Calculated properties

Formula  Symmetry  Theory  Remark  Result  measured
TaI2Br3  Pmmn, orthorhombic  r²SCAN+rVV10  -  energy above the convex hull 63 meV/atom; cohesive energy of the solid 3.39 eV atom⁻¹; mass per unit volume 4.66 g/cm3; ΔEf with SOC -0.776 eV atom⁻¹  -
CsTiO(AsO4)  Pna21, orthorhombic  r2SCAN meta-GGA  -  energy above the convex hull 0.0 meV/atom; cohesive energy of the solid 5.14 eV atom⁻¹; mass per unit volume 4.49 g/cm3  density = 4.511 g/cm³ (single crystal)
RbCe2Br6  C2/c, monoclinic  r²SCAN+U  -  energy above the convex hull 29 meV/atom; mass per unit volume 3.83 g/cm3  -
Na2Ce2Br7  Imm2, orthorhombic  r²SCAN+U  -  energy above the convex hull 43 meV/atom; mass per unit volume 4.54 g/cm3  -
BaIrO4  P-1  r2SCAN meta-GGA  -  energy above the convex hull 71 meV/atom; cohesive energy of the solid 5.00 eV atom⁻¹; mass per unit volume 6.62 g/cm3; ΔEf with SOC -1.602 eV atom⁻¹  -
Na4MgF6  R-3c, rhombohedral  r2SCAN meta-GGA  -  energy above the convex hull 52 meV/atom; cohesive energy of the solid 4.18 eV atom⁻¹; mass per unit volume 2.88 g/cm3  -
C7H6O3S  P21/c, monoclinic  r²SCAN+rVV10  -  energy above the convex hull 315 meV/atom; cohesive energy of the solid 4.93 eV atom⁻¹; mass per unit volume 1.71 g/cm3  -
Ca4NiCo3Si8O24  P1, triclinic  r²SCAN+U  -  energy above the convex hull 0.0 meV/atom; mass per unit volume 3.76 g/cm3  -
CuU3O10  P-1  r²SCAN+U  -  energy above the convex hull 0.0 meV/atom; mass per unit volume 7.55 g/cm3; ΔEf with SOC -3.030 eV atom⁻¹  -
Rb4Ac3InO8  R-3m, rhombohedral  r2SCAN meta-GGA  -  energy above the convex hull 79 meV/atom; cohesive energy of the solid 4.83 eV atom⁻¹; mass per unit volume 6.59 g/cm3; ΔEf with SOC -2.416 eV atom⁻¹  -
KLiMn2Si4O12  C2/m  r²SCAN+U  -  energy above the convex hull 0.0 meV/atom; mass per unit volume 3.24 g/cm3  density = 3.25 g/cm³ (norrishite 1M, single crystal, measured specific gravity)
Li2Pb2O3  P21/c, monoclinic  r²SCAN+rVV10  -  energy above the convex hull 90 meV/atom; cohesive energy of the solid 4.07 eV atom⁻¹; mass per unit volume 6.68 g/cm3; ΔEf with SOC -1.437 eV atom⁻¹  -
Li3HoBi2S6  C2/m, monoclinic  r2SCAN meta-GGA  4f levels left out  energy above the convex hull 3 meV/atom; mass per unit volume 5.22 g/cm3; ΔEf with SOC -1.222 eV atom⁻¹  -
Rb2LiErCl6  Fm-3m, cubic  r²SCAN+rVV10  4f levels left out  energy above the convex hull 0.0 meV/atom; mass per unit volume 3.49 g/cm3  -
GaAlP2S8  P222, orthorhombic  r²SCAN+rVV10  -  energy above the convex hull 38 meV/atom; cohesive energy of the solid 3.77 eV atom⁻¹; mass per unit volume 2.28 g/cm3  -
LaAl4Cm3O12  R32, rhombohedral  r2SCAN meta-GGA  -  energy above the convex hull 3 meV/atom; cohesive energy of the solid 6.69 eV atom⁻¹; mass per unit volume 9.19 g/cm3; total magnetic moment 7 μB per formula unit; ΔEf with SOC -3.493 eV atom⁻¹  -
NaCuF4  P21/c, monoclinic  r2SCAN meta-GGA  -  energy above the convex hull 38 meV/atom; cohesive energy of the solid 3.53 eV atom⁻¹; mass per unit volume 3.69 g/cm3  -
Fr2SnI6  Fm-3m  r²SCAN+rVV10  -  energy above the convex hull 0.0 meV/atom; mass per unit volume 5.52 g/cm3; ΔEf with SOC -1.056 eV atom⁻¹  -
KCuMgS2  P2/c  r2SCAN meta-GGA  -  energy above the convex hull 21 meV/atom; cohesive energy of the solid 3.65 eV atom⁻¹; mass per unit volume 2.69 g/cm3  -
Rb3YPu2Se6  C2/m  r²SCAN+rVV10  -  energy above the convex hull 0.0 meV/atom; cohesive energy of the solid 4.43 eV atom⁻¹; mass per unit volume 5.79 g/cm3  -
Li3MnSbO6  C2, monoclinic  r²SCAN+U  -  energy above the convex hull 48 meV/atom; mass per unit volume 4.43 g/cm3; ΔEf with SOC -2.030 eV atom⁻¹  -
Rb2DyAcSe4  P2/m, monoclinic  r²SCAN+rVV10  4f levels left out  energy above the convex hull 24 meV/atom; mass per unit volume 5.51 g/cm3  -
Cs2SiCl6  Fm-3m, cubic  r²SCAN+rVV10  -  energy above the convex hull 0.0 meV/atom; cohesive energy of the solid 3.47 eV atom⁻¹; mass per unit volume 3.28 g/cm3  -
BaMg2F6  P4/mmm, tetragonal  r2SCAN meta-GGA  -  energy above the convex hull 44 meV/atom; cohesive energy of the solid 5.11 eV atom⁻¹; mass per unit volume 3.84 g/cm3  -
K2TlScCl6  R3, rhombohedral  r²SCAN+rVV10  -  energy above the convex hull 49 meV/atom; cohesive energy of the solid 3.80 eV atom⁻¹; mass per unit volume 2.94 g/cm3; ΔEf with SOC -2.151 eV atom⁻¹  -
AgI3O8  I-4, tetragonal  r2SCAN meta-GGA  -  energy above the convex hull 0.0 meV/atom; cohesive energy of the solid 2.71 eV atom⁻¹; mass per unit volume 5.22 g/cm3; ΔEf with SOC -0.249 eV atom⁻¹  -
CsSmS2  P63/mmc, hexagonal  r²SCAN+rVV10  4f levels left out  energy above the convex hull 0.0 meV/atom; mass per unit volume 4.83 g/cm3  -
RbEu3F10  Fm-3m, cubic  r2SCAN meta-GGA  -  energy above the convex hull 0.0 meV/atom; cohesive energy of the solid 5.02 eV atom⁻¹; mass per unit volume 5.84 g/cm3  -
K4Co3F12  C2/m  r²SCAN+U  -  energy above the convex hull 4 meV/atom; mass per unit volume 3.60 g/cm3  -
Tl2SmDyS4  P2/m, monoclinic  r²SCAN+rVV10  4f levels left out  energy above the convex hull 2 meV/atom; mass per unit volume 6.72 g/cm3; ΔEf with SOC -1.685 eV atom⁻¹  -
LaRuH5  Immm, orthorhombic  r2SCAN meta-GGA  -  energy above the convex hull 44 meV/atom; cohesive energy of the solid 3.59 eV atom⁻¹; mass per unit volume 6.05 g/cm3  -
Cs2U3PuO12  R-3m, rhombohedral  r²SCAN+U  -  energy above the convex hull 32 meV/atom; mass per unit volume 6.63 g/cm3  -